Computed values

- Ba2Mg4Zn3Al (P-4m2, No. 115): r2SCAN D(EF) 0.56 per eV per atom
- CuSb (P63/mmc): r2SCAN D(EF) 0.44 per eV per atom
- HfVAl (Imma, No. 74): r2SCAN D(EF) 0.77 per eV per atom
- FeNi2B (Pnma): r2SCAN D(EF) 0.53 per eV per atom
- Fe10GaAl5 (I422): r2SCAN D(EF) 0.45 per eV per atom
- ScCoZn2 (Cmcm): r2SCAN D(EF) 0.46 per eV per atom
- Pd6CuZn (P4/mmm, No. 123): r2SCAN D(EF) 1.07 per eV per atom
- VWRh2 (P4/mmm): r2SCAN D(EF) 0.78 per eV per atom
- Hf6Ni7Ga16 (Fm-3m, No. 225): r2SCAN D(EF) 0.30 per eV per atom
- LaYMgIn (F-43m, No. 216): r2SCAN D(EF) 0.71 per eV per atom
- Na3CuTi3S8 (R-3m, No. 166): r2SCAN D(EF) 0.39 per eV per atom
- Mg2PdSn2 (C2/m, No. 12): r2SCAN D(EF) 0.27 per eV per atom